Simulation summary

* tetragonal YTiPt6 [P4/mmm, tetragonal]: PBEsol + SOC unscreened plasma energy ħω_pl 3.2 eV, square root of the mean-square Fermi velocity 0.37 ×10⁶ m/s, ω_log 13 meV, root-mean-square phonon energy ħω_2 weighted by electron–phonon coupling 16 meV, λ⟨ω²⟩ 42 meV², phonon energy at 50% of the integrated e-ph coupling strength λ 14 meV